Calculated properties

With r2SCAN+U, we obtain for CoLaB<sub>3</sub>O<sub>7</sub> (Cmme) a heat capacity C<sub>v</sub> at 50 K of 17 J/(mol K), a heat capacity C<sub>v</sub> at 100 K of 54 J/(mol K), a heat capacity C<sub>v</sub> at 200 K of 121 J/(mol K), a heat capacity C<sub>v</sub> at 298 K of 174 J/(mol K), a heat capacity C<sub>v</sub> at 600 K of 251 J/(mol K) and a heat capacity C<sub>v</sub> at 1000 K of 280 J/(mol K). Calculations on CuNi (P6<sub>3</sub>/mmc) with r²SCAN yield a heat capacity C<sub>v</sub> at 50 K of 8.6 J/(mol K), a heat capacity C<sub>v</sub> at 100 K of 27.4 J/(mol K), a heat capacity C<sub>v</sub> at 200 K of 42.2 J/(mol K), a heat capacity C<sub>v</sub> at 298 K of 46.2 J/(mol K), a heat capacity C<sub>v</sub> at 600 K of 49.0 J/(mol K) and a heat capacity C<sub>v</sub> at 1000 K of 49.6 J/(mol K). In experiments on Cu0.5Ni0.5 (alloy, Fm-3m), the heat capacity is 24 J/(mol K) (nominal 50/50 alloy). Calculations on Mg2GeSe4 (Pnma) with r²SCAN yield a heat capacity C<sub>v</sub> at 50 K of 53.2 J/(mol K), a heat capacity C<sub>v</sub> at 100 K of 109.9 J/(mol K), a heat capacity C<sub>v</sub> at 200 K of 151.9 J/(mol K), a heat capacity C<sub>v</sub> at 298 K of 163.8 J/(mol K), a heat capacity C<sub>v</sub> at 600 K of 171.5 J/(mol K) and a heat capacity C<sub>v</sub> at 1000 K of 173.6 J/(mol K). Calculations on Zr<sub>2</sub>O<sub>9</sub>As<sub>2</sub> (Cmce) with r²SCAN yield a heat capacity C<sub>v</sub> at 50 K of 36 J/(mol K), a heat capacity C<sub>v</sub> at 100 K of 105 J/(mol K), a heat capacity C<sub>v</sub> at 200 K of 191 J/(mol K), a heat capacity C<sub>v</sub> at 298 K of 237 J/(mol K), a heat capacity C<sub>v</sub> at 600 K of 292 J/(mol K) and a heat capacity C<sub>v</sub> at 1000 K of 312 J/(mol K).